| compound | space group | system | method | remark | result |
|---|---|---|---|---|---|
| 6H-SiC | P63mc | electrons | r2SCAN + spin-orbit coupling | - | highest power factor over relaxation time (300 K) 16 ×10¹⁰ W/(m K² s); highest power factor over relaxation time (600 K) 40 ×10¹⁰ W/(m K² s); highest power factor over relaxation time (900 K) 66 ×10¹⁰ W/(m K² s) |
| InTeSe<sub>3</sub> | P2<sub>1</sub>/m | electrons | r2SCAN + spin-orbit coupling | The undoped crystal's own electrons and holes change the coefficient by 10 μV/K or more up to 10²⁰ per cm³ at 300 K, up to 10²⁰ at 600 K and up to 10²¹ at 900 K, and the second set's often at heavier doping and lower temperature too. Those values, of which some even have their sign reversed, hang on the overlap, and on giving electrons and holes the same relaxation time. r2SCAN can close a real gap. HSE06 gives these bands no gap | highest power factor over relaxation time (300 K) 0.31 ×10¹⁰ W/(m K² s); highest power factor over relaxation time (600 K) 0.52 ×10¹⁰ W/(m K² s); highest power factor over relaxation time (900 K) 0.88 ×10¹⁰ W/(m K² s) |
| half-Heusler NiDySb | - | holes | r2SCAN + spin-orbit coupling | The undoped crystal's own electrons and holes change the coefficient by 10 μV/K or more up to 10¹⁹ per cm³ at 600 K and up to 10²⁰ at 900 K, and the second set's often at heavier doping and lower temperature too. Those values hang on the gap, and on giving electrons and holes the same relaxation time. In the DFT code and without spin-orbit coupling, HSE06 gives these bands a gap of 0.45 eV | highest power factor over relaxation time (300 K) 9.9 ×10¹⁰ W/(m K² s); highest power factor over relaxation time (600 K) 28 ×10¹⁰ W/(m K² s); highest power factor over relaxation time (900 K) 49 ×10¹⁰ W/(m K² s) |
| Bi<sub>3</sub>AsSe<sub>3</sub> | P2<sub>1</sub>/m | holes | HSE06 + spin-orbit coupling | - | highest power factor over relaxation time (with a coefficient of at least 100 microvolt per K, 300 K) 6.6 ×10¹⁰ W/(m K² s); highest power factor over relaxation time (with a coefficient of at least 100 microvolt per K, 600 K) 27 ×10¹⁰ W/(m K² s) |
| Cu2InAlSeS3 | P1 | holes | HSE06 + spin-orbit coupling | - | highest power factor over relaxation time (with a coefficient of at least 100 microvolt per K, 300 K) 18 ×10¹⁰ W/(m K² s) |
| SnLi<sub>8</sub>O<sub>6</sub> | R-3 | holes | r2SCAN + spin-orbit coupling | - | highest power factor over relaxation time (300 K) 29 ×10¹⁰ W/(m K² s); highest power factor over relaxation time (600 K) 40 ×10¹⁰ W/(m K² s); highest power factor over relaxation time (900 K) 40 ×10¹⁰ W/(m K² s) |
| zinc-blende AlAs | F-43m | electrons | HSE06 + spin-orbit coupling | - | highest power factor over relaxation time (300 K) 8.3 ×10¹⁰ W/(m K² s); highest power factor over relaxation time (600 K) 23 ×10¹⁰ W/(m K² s); highest power factor over relaxation time (900 K) 46 ×10¹⁰ W/(m K² s) |
| Ba3SrNb2O9 | P-3m1 | holes | HSE06 + spin-orbit coupling | - | highest power factor over relaxation time (300 K) 27 ×10¹⁰ W/(m K² s); highest power factor over relaxation time (600 K) 40 ×10¹⁰ W/(m K² s); highest power factor over relaxation time (900 K) 46 ×10¹⁰ W/(m K² s) |
| ordered AgTe<sub>0.5</sub>S<sub>0.5</sub> | Cmc2<sub>1</sub> | electrons | HSE06 + spin-orbit coupling | - | highest power factor over relaxation time (300 K) 6.4 ×10¹⁰ W/(m K² s); highest power factor over relaxation time (600 K) 21 ×10¹⁰ W/(m K² s); highest power factor over relaxation time (900 K) 36 ×10¹⁰ W/(m K² s) |
| costibite CoSbS | Pmn2<sub>1</sub> | electrons | r2SCAN + spin-orbit coupling | The undoped crystal's own electrons and holes change the coefficient by 10 μV/K or more up to 10²⁰ per cm³ at 300 K, up to 10²⁰ at 600 K and up to 10²¹ at 900 K, and the second set's often at heavier doping and lower temperature too. Those values, of which some even have their sign reversed, hang on the overlap, and on giving electrons and holes the same relaxation time. r2SCAN can close a real gap. HSE06 gives these bands a gap of 0.58 eV | highest power factor over relaxation time (300 K) 8.1 ×10¹⁰ W/(m K² s); highest power factor over relaxation time (600 K) 32 ×10¹⁰ W/(m K² s); highest power factor over relaxation time (900 K) 55 ×10¹⁰ W/(m K² s) |
| hexagonal NiSrO<sub>3</sub> | - | electrons | HSE06 + spin-orbit coupling | - | highest power factor over relaxation time (300 K) 26 ×10¹⁰ W/(m K² s); highest power factor over relaxation time (600 K) 47 ×10¹⁰ W/(m K² s); highest power factor over relaxation time (900 K) 53 ×10¹⁰ W/(m K² s) |
| glaserite-type V<sub>2</sub>LuK<sub>3</sub>O<sub>8</sub> | - | holes | r2SCAN + spin-orbit coupling | The holes are so heavy that they may hop rather than move in bands, which the calculation assumes | highest power factor over relaxation time (300 K) 5.4 ×10¹⁰ W/(m K² s); highest power factor over relaxation time (600 K) 5.8 ×10¹⁰ W/(m K² s); highest power factor over relaxation time (900 K) 6.3 ×10¹⁰ W/(m K² s) |
| SrB<sub>4</sub>O<sub>6</sub>F<sub>2</sub> | P-1 | electrons | HSE06 + spin-orbit coupling | - | highest power factor over relaxation time (300 K) 3.4 ×10¹⁰ W/(m K² s); highest power factor over relaxation time (600 K) 9.4 ×10¹⁰ W/(m K² s); highest power factor over relaxation time (900 K) 17 ×10¹⁰ W/(m K² s) |
| K<sub>4</sub>SiO<sub>4</sub> | P2<sub>1</sub>/c | holes | r2SCAN + spin-orbit coupling | The holes are so heavy that they may hop rather than move in bands, which the calculation assumes | highest power factor over relaxation time (300 K) 3.9 ×10¹⁰ W/(m K² s); highest power factor over relaxation time (600 K) 3.2 ×10¹⁰ W/(m K² s); highest power factor over relaxation time (900 K) 2.6 ×10¹⁰ W/(m K² s) |
| SrAg2SnSe2S2 | C2 | electrons | r2SCAN + spin-orbit coupling | The undoped crystal's own electrons and holes change the coefficient by 10 μV/K or more up to 10¹⁸ per cm³ at 600 K and up to 10¹⁹ at 900 K, and the second set's often at heavier doping and lower temperature too. Those values hang on the gap, and on giving electrons and holes the same relaxation time. r2SCAN usually makes a gap too narrow. HSE06 gives these bands a gap of 0.83 eV | highest power factor over relaxation time (300 K) 4.8 ×10¹⁰ W/(m K² s); highest power factor over relaxation time (600 K) 11 ×10¹⁰ W/(m K² s); highest power factor over relaxation time (900 K) 13 ×10¹⁰ W/(m K² s) |
| antiperovskite BiMg<sub>3</sub>N | - | holes | r2SCAN + spin-orbit coupling | The undoped crystal's own electrons and holes change the coefficient by 10 μV/K or more up to 10¹⁸ per cm³ at 900 K, and the second set's often at heavier doping and lower temperature too. Those values hang on the gap, and on giving electrons and holes the same relaxation time. r2SCAN usually makes a gap too narrow. HSE06 gives these bands a gap of 0.80 eV | highest power factor over relaxation time (with a coefficient of at least 100 microvolt per K, 900 K) 21 ×10¹⁰ W/(m K² s) |
| Y<sub>7</sub>LuO<sub>12</sub> | I2<sub>1</sub>2<sub>1</sub>2<sub>1</sub> | electrons | r2SCAN + spin-orbit coupling | - | highest power factor over relaxation time (300 K) 2.9 ×10¹⁰ W/(m K² s); highest power factor over relaxation time (600 K) 7.9 ×10¹⁰ W/(m K² s); highest power factor over relaxation time (900 K) 13 ×10¹⁰ W/(m K² s) |
| cubic BaZrO3 | Pm-3m | holes | r2SCAN + spin-orbit coupling | - | highest power factor over relaxation time (300 K) 34 ×10¹⁰ W/(m K² s); highest power factor over relaxation time (600 K) 67 ×10¹⁰ W/(m K² s); highest power factor over relaxation time (900 K) 93 ×10¹⁰ W/(m K² s) |
| InCdAgSe<sub>3</sub> | Cm | electrons | r2SCAN + spin-orbit coupling | The undoped crystal's own electrons and holes change the coefficient by 10 μV/K or more up to 10¹⁸ per cm³ at 600 K and up to 10¹⁹ at 900 K, and the second set's often at heavier doping and lower temperature too. Those values hang on the gap, and on giving electrons and holes the same relaxation time. r2SCAN usually makes a gap too narrow. HSE06 gives these bands a gap of 0.71 eV | highest power factor over relaxation time (300 K) 0.93 ×10¹⁰ W/(m K² s); highest power factor over relaxation time (600 K) 2.6 ×10¹⁰ W/(m K² s); highest power factor over relaxation time (900 K) 4.9 ×10¹⁰ W/(m K² s) |
| CaMg2N2 | P-3m1 | electrons | HSE06 + spin-orbit coupling | - | highest power factor over relaxation time (with a coefficient of at least 100 microvolt per K, 300 K) 2.0 ×10¹⁰ W/(m K² s); highest power factor over relaxation time (with a coefficient of at least 100 microvolt per K, 600 K) 29 ×10¹⁰ W/(m K² s) |
| MgSrB<sub>2</sub>O<sub>5</sub> | P2<sub>1</sub>/c | holes | HSE06 + spin-orbit coupling | The holes are so heavy that they may hop rather than move in bands, which the calculation assumes | highest power factor over relaxation time (600 K) 13 ×10¹⁰ W/(m K² s); highest power factor over relaxation time (900 K) 14 ×10¹⁰ W/(m K² s) |
| Hg<sub>2</sub>MgTe<sub>3</sub> | Cc | electrons | HSE06 + spin-orbit coupling | - | highest power factor over relaxation time (300 K) 1.0 ×10¹⁰ W/(m K² s); highest power factor over relaxation time (600 K) 2.9 ×10¹⁰ W/(m K² s); highest power factor over relaxation time (900 K) 5.2 ×10¹⁰ W/(m K² s) |
| ZrSe2 | P63mc | holes | HSE06 + spin-orbit coupling | - | highest power factor over relaxation time (300 K) 7.3 ×10¹⁰ W/(m K² s); highest power factor over relaxation time (600 K) 21 ×10¹⁰ W/(m K² s); highest power factor over relaxation time (900 K) 34 ×10¹⁰ W/(m K² s) |
| InGaAl2O6 | C2/c | electrons | r2SCAN + spin-orbit coupling | - | highest power factor over relaxation time (300 K) 2.4 ×10¹⁰ W/(m K² s); highest power factor over relaxation time (600 K) 6.7 ×10¹⁰ W/(m K² s); highest power factor over relaxation time (900 K) 12 ×10¹⁰ W/(m K² s) |
| AgGeBO<sub>4</sub> | I-4 | electrons | HSE06 + spin-orbit coupling | - | highest power factor over relaxation time (300 K) 2.7 ×10¹⁰ W/(m K² s); highest power factor over relaxation time (600 K) 7.4 ×10¹⁰ W/(m K² s); highest power factor over relaxation time (900 K) 13 ×10¹⁰ W/(m K² s) |
| SnCu<sub>4</sub>P<sub>10</sub> | R3m | electrons | HSE06 + spin-orbit coupling | - | highest power factor over relaxation time (300 K) 11 ×10¹⁰ W/(m K² s); highest power factor over relaxation time (600 K) 36 ×10¹⁰ W/(m K² s); highest power factor over relaxation time (900 K) 63 ×10¹⁰ W/(m K² s) |
| hexagonal Li2O2 | P63/mmc | holes | HSE06 + spin-orbit coupling | - | highest power factor over relaxation time (300 K) 26 ×10¹⁰ W/(m K² s); highest power factor over relaxation time (600 K) 53 ×10¹⁰ W/(m K² s); highest power factor over relaxation time (900 K) 71 ×10¹⁰ W/(m K² s) |
| ordered Mg<sub>0.5</sub>Cd<sub>0.5</sub>Te | P3m1 | holes | r2SCAN + spin-orbit coupling | The undoped crystal's own electrons and holes change the coefficient by 10 μV/K or more up to 10¹⁸ per cm³ at 900 K, and the second set's often at heavier doping and lower temperature too. Those values hang on the gap, and on giving electrons and holes the same relaxation time. r2SCAN usually makes a gap too narrow. HSE06 gives these bands a gap of 1.52 eV | highest power factor over relaxation time (300 K) 8.1 ×10¹⁰ W/(m K² s); highest power factor over relaxation time (600 K) 20 ×10¹⁰ W/(m K² s); highest power factor over relaxation time (900 K) 35 ×10¹⁰ W/(m K² s) |
| C<sub>3</sub>H<sub>9</sub>Li<sub>2</sub>NO<sub>7</sub>S | P-1 | holes | r2SCAN + spin-orbit coupling | The holes are so heavy that they may hop rather than move in bands, which the calculation assumes | highest power factor over relaxation time (300 K) 1.6 ×10¹⁰ W/(m K² s); highest power factor over relaxation time (600 K) 1.9 ×10¹⁰ W/(m K² s); highest power factor over relaxation time (900 K) 1.9 ×10¹⁰ W/(m K² s) |
| AgKSe | P4/nmm | holes | HSE06 + spin-orbit coupling | - | highest power factor over relaxation time (300 K) 8.7 ×10¹⁰ W/(m K² s); highest power factor over relaxation time (600 K) 25 ×10¹⁰ W/(m K² s); highest power factor over relaxation time (900 K) 41 ×10¹⁰ W/(m K² s) |
| Bi3SbTe6 | R-3m | electrons | r2SCAN + spin-orbit coupling | The undoped crystal's own electrons and holes change the coefficient by 10 μV/K or more up to 10¹⁹ per cm³ at 300 K, up to 10¹⁹ at 600 K and up to 10²⁰ at 900 K, and the second set's often at heavier doping and lower temperature too. Those values, of which some even have their sign reversed, hang on the gap, and on giving electrons and holes the same relaxation time. r2SCAN usually makes a gap too narrow. HSE06 gives these bands a gap of 0.12 eV | highest power factor over relaxation time (with a coefficient of at least 100 microvolt per K, 600 K) 10 ×10¹⁰ W/(m K² s); highest power factor over relaxation time (with a coefficient of at least 100 microvolt per K, 900 K) 14 ×10¹⁰ W/(m K² s) |
| LaSeF | P6<sub>3</sub>/mmc | electrons | r2SCAN + spin-orbit coupling | - | highest power factor over relaxation time (300 K) 2.7 ×10¹⁰ W/(m K² s); highest power factor over relaxation time (600 K) 7.3 ×10¹⁰ W/(m K² s) |